Compound  Symmetry  Theory  P-type doping limit above the valence-band top [eV]
La3AlO6  Cmc21  the study of doping limits (r2SCAN, against HSE06's band edges)  1.12